Simulation summary

With DFT-r2SCAN, we obtain for Ag2CuMg3 (P4/mmm, tetragonal) a shortest Mg–Cu distance of 2.73 Å and a shortest Mg–Ag distance of 2.85 Å.

Calculations on Sb10Se3 (R-3m) with r2SCAN+rVV10 (remark: without LO-TO splitting) yield an ω_max(Γ) of 183 1/cm.

Calculations on holes in 1T-ZrSe2 (P-3m1) with HSE06 + spin-orbit coupling yield a thermopower at 300 K for a doping level of 1e+18 cm⁻³ of 475 μV K⁻¹, a thermopower at 300 K for a doping level of 1e+19 cm⁻³ of 282 μV K⁻¹, a thermopower at 300 K for a doping level of 1e+20 cm⁻³ of 116 μV K⁻¹ and a thermopower at 300 K for a doping level of 1e+21 cm⁻³ of 30 μV K⁻¹.

With DFT-r2SCAN, we obtain for AgMgO8S2 (P21/c, monoclinic) an elastic modulus c46 of -1.3 GPa.

With DFT-r2SCAN, we obtain for Cu2F6In (Pnnm, orthorhombic) a r.m.s. amplitude of vibration of fluorine parallel to the a axis at 298 K of 0.149 Å, a root-mean-square displacement of fluorine atoms along b at 298 K of 0.129 Å and a square root of the c-axis mean-square displacement (MSD) of F at 298 K of 0.133 Å.

With rev-vdW-DF2, we obtain for Ag2Au5Pd2 (C2/m, monoclinic) (remark: doubtful: it includes the strain energy of another functional's geometry) a heat of formation of -0.09 eV/atom.

Calculations on Ba2Ga4PtZn3 (P-4m2, tetragonal) with DFT-r2SCAN yield a Ga 4s electron count per atom (filled states) of 1.5, an occupied Ga 4s band centre relative to EF of -6.08 eV, a Ga 4p electron count per atom (filled states) of 2.8 and an occupied Ga 4p band centre relative to EF of -2.50 eV.

With DFT-r2SCAN, we obtain for AgNSc2Zr (P4/mmm, tetragonal) (remark: metallic, and in good metals electrons carry most of the heat) a bulk/shear modulus ratio of 1.67, a longitudinal wave velocity of 6.31 km/s, a transverse sound velocity of 3.64 km/s, a mean sound velocity vm of 4.04 km/s, a T_Debye of 464 K and a minimum phonon thermal conductivity of 1.1 W/(m K).

Calculations on Ag2O6TeTi (R3, rhombohedral) with r2SCAN + spin-orbit coupling (remark: The undoped crystal's own electrons and holes change the coefficient by 10 μV/K or more up to 10¹⁸ per cm³ at 900 K, and the second set's often at heavier doping and lower temperature too. Those values hang on the gap, and on giving electrons and holes the same relaxation time. r2SCAN usually makes a gap too narrow. HSE06 gives these bands a gap of 2.41 eV) yield an intrinsic Seebeck coefficient at 900 K with DOS scattering of -664 μV K⁻¹.

Calculations on CaCo2La2 (Cmmm, orthorhombic) with DFT-r2SCAN yield a Bader partial charge averaged over La sites of 0.99 e and a Bader partial charge averaged over Co sites of -1.17 e.

With DFT-r2SCAN, we obtain for Nb2NiRh (P4/mmm, tetragonal) an elastic modulus c11 of 254 GPa, an elastic modulus c12 of 222 GPa, an elastic modulus c13 of 171 GPa, an elastic modulus c33 of 345 GPa, an elastic modulus c44 of 108 GPa and an elastic modulus c66 of 105 GPa.

Calculations on Ba3O12Sb2SrY2 (R3, rhombohedral) with DFT-r2SCAN yield a Kurtz–Perry effective second-harmonic generation coefficient dKP of 0.12 pm/V, a d_max for E(2ω) ∥ E(ω) of 0.17 pm/V and a nonlinear optical Miller delta δM of 0.005 pm/V.

With r2SCAN + spin-orbit coupling, we obtain for electrons in MgCd2Se2S (Cmc21) a thermopower at 900 K for a doping level of 1e+18 cm⁻³ of -420 μV K⁻¹, a thermopower at 900 K for a doping level of 1e+19 cm⁻³ of -229 μV K⁻¹ and a thermopower at 900 K for a doping level of 1e+20 cm⁻³ of -83 μV K⁻¹.

Calculations on zincblende BeS ((001) biaxial strain, ε = +1.5%) with DD-r2SCANH yield a calculated band-gap energy of 4.50 eV. Experimentally, unstrained BeS (F-43m) has a band gap of 5.5 eV.

With DFT-r2SCAN, we obtain for Ba2CuO4Sc (P4/mmm, tetragonal) (at a temperature of 300 K) a phonon frequency below which 50% of the heat is carried for a grain size of 100 nm of 109 1/cm and a phonon frequency below which 90% of the heat is carried for a grain size of 100 nm of 356 1/cm.

With r2SCAN+rVV10 with HSE06 band edges, we obtain for O at the Se position (OSe) in In4Se3 (Pnnm, orthorhombic) (Wyckoff position 4g (0.35, 0.1, 0), chemical potential limit giving the lowest defect formation energy) a charge-state 0 formation energy (EF at the VB maximum) of 0.89 eV and a charge-state -2 formation energy (EF at the VB maximum) of 2.77 eV.

Calculations on Fr2NaInBr6 (Fm-3m) with r2SCAN+rVV10 yield an energy above the convex hull of 0.0 meV atom⁻¹, a calculated density of 5.16 g/cm3 and an E_form (SOC) of -1.621 eV/atom.

With SevenNet-l3i5 (machine-learned potential), we obtain for AsFeP (P2/m, monoclinic) a VRH shear modulus G of 62.43 GPa, an E_VRH of 166.0 GPa, a Poisson's ratio νH in the Hill approximation of 0.330, a polycrystalline longitudinal elastic wave velocity vl of 6.191 km/s, a polycrystalline shear wave velocity of 3.121 km/s and an elastic Debye temperature θD of 432.6 K.

With DFT-r2SCAN, we obtain for Ba3Mo2As4 (Cm) a cell volume per atom of 28.3 Å³/atom.

Calculations on Cl6Na2PbV (R3, rhombohedral) with r2SCAN + spin-orbit coupling yield a vanadium orbital moment m_orb for S ∥ c of -0.035 Bohr magnetons and a mL(V) with spins along the a direction of -0.034 Bohr magnetons.

With r2SCAN+rVV10 shifted to the HSE06 gap, we obtain for AsBa6Cl3P2 (C2/m, monoclinic) a calculated absorption threshold measured from the band-gap energy of 0.03 eV, a direct-transition absorption onset at α = 10 × 10⁴ cm⁻¹ of 2.49 eV, a direct absorption coefficient at 589 nm of 7.2 per μm and an ideal solar cell efficiency η (thickness L = 0.5 μm, direct absorption) of 26.2 %.

With rev-vdW-DF2, we obtain for Bi2OTe2 (P4/nmm, tetragonal) (under an applied pressure of 2 GPa) a hole conductivity effective mass (directional harmonic mean) of 0.265 m_e.

Calculations on AuHfPt (I4mm, tetragonal) with DFT-r2SCAN yield an average Bader volume of Hf of 12.2 Å³, an average Bader volume of Pt of 20.6 Å³ and an average Bader volume of Au of 20.2 Å³.

Calculations on Se4SiZn2 (I-42m, tetragonal) with DFT-r2SCAN yield a vibrational free energy at 50 K of 33 meV atom⁻¹, a vibrational free energy at 100 K of 29 meV atom⁻¹, a vibrational free energy at 200 K of 9 meV atom⁻¹, a vibrational free energy at 298 K of -22 meV atom⁻¹, a vibrational free energy at 600 K of -158 meV atom⁻¹ and a vibrational free energy at 1000 K of -397 meV atom⁻¹.